Simulation summary

With vdW-DF-cx, we obtain for In2AlGaP3As (Cm) (remark: doubtful: it includes the strain energy of another functional's geometry) an energy of mixing from In2Ga2P3As and In2Al2P3As in the Cm structure of 2.315 meV/atom.